First-principles data

## CrAlZr$_6$O$_2$ (Amm2, orthorhombic), at 2 gigapascals
DFT-r2SCAN results
density of states within about 0.2 eV of the Fermi level: 0.683 states/eV per atom

## BiCa$_2$ (I4/mmm, tetragonal)
r2SCAN+SOC results
remark: The undoped crystal's own electrons and holes change the coefficient by 10 μV/K or more up to 10¹⁹ per cm³ at 300 K, up to 10²⁰ at 600 K and up to 10²¹ at 900 K, and the second set's often at heavier doping and lower temperature too. Those values, of which some even have their sign reversed, hang on the gap, and on giving electrons and holes the same relaxation time. r2SCAN usually makes a gap too narrow. HSE06 gives these bands a gap of 0.44 eV
undoped Seebeck coefficient (300 K): -75 μV/K
undoped Seebeck coefficient (600 K): -93 μV/K
undoped Seebeck coefficient (900 K): -102 μV/K

## C16H12N2O5Zn (P21)
DFT-HSE06 results
calculated least direct gap: 3.63 eV
calculated band gap with spin-orbit coupling: 3.63 eV

## Al$_3$O$_3$N (Pnma, orthorhombic)
DFT-r2SCAN results
remark: without LO-TO splitting
highest zone-center phonon frequency: 926 cm⁻¹

## CaCuScTe2Se (Cmcm), holes
r2SCAN+SOC results
remark: The undoped crystal's own electrons and holes change the coefficient by 10 μV/K or more up to 10¹⁸ per cm³ at 600 K and up to 10¹⁹ at 900 K, and the second set's often at heavier doping and lower temperature too. Those values hang on the gap, and on giving electrons and holes the same relaxation time. r2SCAN usually makes a gap too narrow. HSE06 gives these bands a gap of 0.84 eV
Seebeck coefficient at 900 K (doping 1e+18 per cm³): 80 μV/K
Seebeck coefficient at 900 K (doping 1e+19 per cm³): 272 μV/K
Seebeck coefficient at 900 K (doping 1e+20 per cm³): 213 μV/K
Seebeck coefficient at 900 K (doping 1e+21 per cm³): 85 μV/K

## Al$_5$RhMoNb (Pmm2, orthorhombic)
DFT-PBEsol results
density of states within about 0.2 eV of the Fermi level: 0.551 states/eV per atom
shear modulus (Hill average): 73.67 GPa
Young's modulus (Hill average): 190.7 GPa
Poisson's ratio (Hill average): 0.294
longitudinal speed of sound in a polycrystal: 6.543 km/s
transverse speed of sound in a polycrystal: 3.534 km/s

## VGa$_2$O$_4$ (Imma, orthorhombic), at 600 kelvin
r2SCAN+U results
lattice thermal conductivity within one 100 nm grain (a): 6.1 W/(m K)
lattice thermal conductivity within one 100 nm grain (b): 6.9 W/(m K)
lattice thermal conductivity within one 100 nm grain (c): 6.9 W/(m K)

## Ba2NiPtO6 (Fm-3m)
r2SCAN+U results
mean Bader basin volume (Ba): 20.8 Å³
mean Bader basin volume (Ni): 8.5 Å³
mean Bader basin volume (Pt): 10.9 Å³
mean Bader basin volume (O): 11.7 Å³